Compound	Space group	Case	Functional	Remark	Result
Ba2H2Se	P-3m1	-	hybrid DFT (HSE06)	-	calculated VBM–CBM gap 2.90 eV
Cu2Sc2Sn	Cmmm	-	DFT (r2SCAN)	-	mean atoms-in-molecules (AIM) charge on Sc 1.52 e; mean atoms-in-molecules (AIM) charge on Cu -0.96 e; mean atoms-in-molecules (AIM) charge on Sn -1.13 e
MoTeS on ZrSSe	-	-	r2SCAN+rVV10 with HSE06 band edges	-	conduction band discontinuity ΔEc (positive if higher in MoTeS) 0.194 eV
Ge–Te–Se–S glass (27 at.% Ge, 36 at.% Te, 27 at.% Se and 10 at.% S)	-	-	r2SCAN+rVV10	a learned potential made the glass; this method failed its lab check; its conductivities tend to be low	kAF (T = 300 K) 0.135 W/mK; thermal diffusivity at room temperature 0.111 mm²/s
Cu2ZnSnS4	I-4	-4.5% uniaxial strain along [001]	vdW-DF-cx	doubtful: the gap is so narrow that the bands may be crossed or inverted	calculated lowest direct band-gap energy E_dir 0.126 eV
Ge3La2PPt4	P-4m2	-	DFT (r2SCAN)	-	volume-specific absorption cross-section σ_abs/V of a small sphere in H₂O (400–700 nm) 18 μm²/μm³; volume-specific absorption cross-section σ_abs/V of a small sphere in H₂O (700–1350 nm) 7.8 μm²/μm³
HfO2 covered by crystalline Ag3Mo, interfacial oxygen 4.5 nm⁻²	-	-	DFT (r2SCAN)	a learned potential made the glass	work function of the separated electrode 5.602 eV; ideal work of separation with unrelaxed surfaces 3.551 J/m²
Hf2N2Se	Immm	-	DFT (r2SCAN)	-	static relative permittivity 26.1
AgF9Te2	P-1	-	DFT (r2SCAN)	-	mean Ag Bader volume 18.6 Å3; mean Te Bader volume 16.1 Å3; mean F Bader volume 14.2 Å3
N8Ti7W	Fm-3m	-	DFT (r2SCAN)	metallic, and in good metals electrons carry most of the heat	B/G 1.63; P-wave velocity VP 9.05 km s⁻¹; transverse acoustic velocity 5.26 km s⁻¹; average elastic wave velocity vm 5.84 km s⁻¹; θD 819 K; minimum lattice thermal conductivity 2.4 W/mK
CuO6PdRh2	Cmmm	-	r2SCAN+U	-	volume 11.0 Å3/atom
CuPSe5Ti	P-1	Ti interstitial	r2SCAN+rVV10 with HSE06 band edges	further charges may be stable	number of unpaired electrons in the +3 charge state 1; number of unpaired electrons in the +2 charge state 0.00
BeTe(110) with a CaO(100) overlayer	-	-	r2SCAN+rVV10 with HSE06 band edges	-	valence band discontinuity ΔEv (positive if higher in CaO) -1.78 eV; conduction band discontinuity ΔEc (positive if higher in CaO) 1.15 eV
Ba2F6Pt	Cmce	-	DFT (r2SCAN)	-	DOS effective mass md* of the conduction band 18 mₑ; electron effective density of states (Nc) at room temperature 2e+21 cm^-3; energy of the next conduction band above the lowest one 0.00 eV; effective mass of holes 7.5 mₑ; hole DOS effective mass 22 mₑ; effective density of states in the valence band at room temperature 2.6e+21 cm^-3
C2Hf3ScSe2	P3m1	-	DFT (r2SCAN)	-	Sc 3d contribution to N(EF) in states per eV per Sc atom 0.62; Hf 5d contribution to N(EF) in states per eV per Hf atom 0.53; C 2p contribution to N(EF) in states per eV per C atom 0.065; Se 4p contribution to N(EF) in states per eV per Se atom 0.052
Al4As7In4N	R3m	P = 2 GPa	DFT (r2SCAN)	-	volumetric strain -2.649 %
ZrW2(111)/MgF2(101)	-	-	r2SCAN+rVV10 with HSE06 band edges	this method failed a lab check: a barrier's change between two metals on one substrate	Ec − EF at the interface 2.41 eV; EF − Ev at the interface 7.22 eV
Hf3Al5	Pmmm	-	DFT (r2SCAN)	-	volume 17.8 Å3/atom
Ge4La3Mg7	C2/m	-	DFT (r2SCAN)	-	reflectance at 450 nm 53 %; reflectance at 550 nm 53 %; reflectance at 633 nm 54 %; reflectance at 650 nm 54 %
F6GeLiSb	P3	-	r2SCAN+rVV10	-	mean Li Bader volume 3.0 Å3; mean Ge Bader volume 17.1 Å3; mean Sb Bader volume 17.9 Å3; mean F Bader volume 14.2 Å3
AlN	-	H at an interstitial site	hybrid DFT (HSE06)	-	metastable (1+/0) CTL above the VBM 4.07 eV; metastable (1+/0) CTL below the CBM 1.53 eV; metastable (0/1−) CTL above the VBM 2.39 eV; metastable (0/1−) CTL below the CBM 3.20 eV
Hf2IrTa2	I4/mmm	-	DFT (r2SCAN)	-	5d-projected electron count per Hf site in the occupied bands 3.0; hafnium 5d band centre (filled states only, Fermi level at zero) -2.34 eV; 5d-projected electron count per Ta site in the occupied bands 4.1; tantalum 5d band centre (filled states only, Fermi level at zero) -1.61 eV; 5d-projected electron count per Ir site in the occupied bands 8.0; iridium 5d band centre (filled states only, Fermi level at zero) -3.26 eV
CaNi2O18P4V2	Pmc21	-	r2SCAN+U	-	heat of formation -2.37 eV/atom
In3Pd3Zn	R-3m	-	DFT (r2SCAN)	-	volume 18.5 Å3/atom
BaF5Ga	P212121	-	DFT (r2SCAN)	-	energy separation between the two highest valence bands 0.00 eV
BeCdTe2(010)	Pna21	-	r2SCAN+rVV10	-	surface energy per unit area 0.41 J/m²
Au3InLa2Zn4	P-4m2	-	DFT (r2SCAN)	-	imaginary dielectric function ε2 (interband only) at 3 eV 9.0; imaginary dielectric function ε2 (interband only) at 5 eV 7.9
AgAu4Ti	C2/m	lattice fixed to that of HfAu4Ag	hybrid DFT (HSE06)	-	calculated VBM–CBM gap 0.00 eV
CaF6Pd	P-31c	-	DFT (r2SCAN)	-	elastic tensor component C11 35.8 GPa; elastic tensor component C12 13.5 GPa; elastic tensor component C13 21.5 GPa; elastic tensor component C33 58.9 GPa; elastic tensor component C44 27.0 GPa; elastic tensor component C15 -10.2 GPa
Al5As3GaP3	P3m1	-	DFT (r2SCAN)	-	lowest zone-centre optic mode frequency (negative when imaginary) 48.45 1/cm; lattice thermal conductivity at room temperature, averaged over x, y and z 43.45 W/mK; phonon thermal conductivity perpendicular to the c-axis at room temperature 52.98 W/mK; average κL at room temperature (isotopically pure) 43.82 W/mK
P3Pb4Sb	P-3	-	r2SCAN+rVV10	-	magnetization M 0.00 μB/atom
LaSeS	I4/mmm	-	DFT (r2SCAN)	-	color coordinate L* 64; CIELAB a* 17; CIELAB b* 28; chroma C* 33